- BaLaNiO$_6$Ru (space group I-4): DFT-HSE06 volume of the conventional unit cell (20 atoms) 249.2 Å³
- Br$_2$ClTl$_3$ (space group Immm): BEEF-vdW volume of the conventional unit cell 475.1 Å³, number of atoms in the cell 12
- AsScY (space group P4/nmm): PET-MAD-S 1.6 (machine-learned potential) volume of the unit cell 134.2 Å³, number of formula units Z 2
- Al$_2$Cu$_3$In$_3$Ni$_2$ (space group Cm): MACE-MPA-0 (machine-learned potential) unit-cell volume (20 atoms) 314.2 Å³, volume per atom 15.71 Å³
- AgAl$_2$Cu$_3$Pt$_2$ (space group R3m): DFT-PBEsol unit cell volume (hexagonal axes) 325.6 Å³, number of formula units Z 3
- Al$_2$BaO$_8$Si$_2$ (space group P-3): SevenNet-l3i5 (machine-learned potential) volume of the unit cell 196.5 Å³, number of atoms in the cell 13
- Bi$_2$O$_3$ (space group P-3m1): MS1 unit cell volume (5 atoms) 77.35 Å³
- Pd5NiGe3 (space group Amm2): DFT-PBEsol unit cell volume (Z = 2) 256.8 Å³
- AlBTa (space group Cmcm): DFT (LDA) unit cell volume (Z = 4) 146.2 Å³
- Br$_5$InPb$_2$ (space group I4/mcm): HSE06+D3 cell volume (Z = 4) 979.8 Å³, volume per atom 30.62 Å³
- In$_{17}$Mo$_2$O$_{36}$RuW (space group P1): DFT-r2SCAN unit cell volume (Z = 1) 698.8 Å³
- TaV$_3$W$_4$ (space group Pmmm): DFT-r2SCAN conventional cell volume 120.4 Å³, number of formula units Z 1
- AgPt$_6$Sc (space group P4/mmm): DFT-PBEsol cell volume 123.1 Å³, number of formula units Z 1
- Na2CdHfF8 (space group I-4): DFT-r2SCAN unit-cell volume 307.0 Å³, number of formula units Z 2
- IrAsSe (space group Pca21): r2SCAN+rVV10 volume of the unit cell 211.2 Å³, number of formula units Z 4
- Ir$_4$ScZr (space group F-43m): DFT-PBE cell volume (24 atoms) 405.8 Å³
- hexagonal Br$_3$La: DFT-r2SCAN unit cell volume 254.7 Å³, number of formula units Z 2, volume per atom 31.84 Å³
- CaTe$_4$Y$_2$ (space group P2/m): r2SCAN+rVV10 conventional cell volume 239.2 Å³, number of formula units Z 1, volume per atom 34.17 Å³
- rhombohedral Cr$_2$S$_3$: DFT-r2SCAN volume of the conventional unit cell (hexagonal axes, Z = 6) 516.6 Å³, volume per atom 17.22 Å³
- AsBa$_2$O$_6$Ta (space group Fm-3m): DFT (LDA) volume of the conventional unit cell 549.4 Å³, number of atoms in the cell 40
- B$_2$FeMn$_2$ (space group P4/mbm): MACE-MPA-0 (machine-learned potential) unit cell volume (10 atoms) 82.83 Å³
- CoGeTi (space group P-62m): PET-OMat-S (machine-learned potential) unit cell volume 123.9 Å³, number of atoms in the cell 9
- Ga$_5$RhTi$_6$ (space group Immm): DFT-r2SCAN unit-cell volume 370.1 Å³, number of formula units Z 2
- TiW2 (space group I4/mmm): PET-OMAD-S (machine-learned potential) unit cell volume (Z = 2) 94.00 Å³